DFT results

## CuInTeS in I2$_1$2$_1$2$_1$
r2SCAN+rVV10 results
rms displacement at 298 K (Te, a): 0.111 Å
rms displacement at 298 K (Te, b): 0.104 Å
rms displacement at 298 K (Te, c): 0.107 Å
rms displacement at 298 K (S, a): 0.106 Å
rms displacement at 298 K (S, b): 0.107 Å
rms displacement at 298 K (S, c): 0.109 Å

## La$_4$Pt$_2$Ag$_5$ intermetallic in P2/m
r2SCAN results
shear modulus: 17.7 GPa
Young's modulus: 48.7 GPa
Poisson ratio: 0.37
density: 8.93 g/cm³
hydrostatic bulk modulus: 64.0 GPa
universal anisotropy index: 0.83

## ordered Mg$_{0.25}$Cd$_{0.75}$S in P3m1, +1.5% [0001] uniaxial strain
LDA (VWN) results
calculated smallest direct gap: 1.182 eV

## SrZrO$_3$/PbHfO$_3$ heterojunction, coherently strained to (001)-oriented SrSnO$_3$
a dielectric-dependent hybrid + spin-orbit coupling results
hole barrier from the first layer into the second: -1.308 eV
calculated first layer's gap: 5.894 eV
calculated second layer's gap: 3.458 eV